Simulation summary

With DFT (r2SCAN), we obtain for orthorhombic BeLuRbS3 [Cmcm, No. 63] a mean Bader basin volume (Rb) of 27.8 Å³, a mean Bader basin volume (Lu) of 13.4 Å³, a mean Bader basin volume (Be) of 2.2 Å³ and a mean Bader basin volume (S) of 33.2 Å³.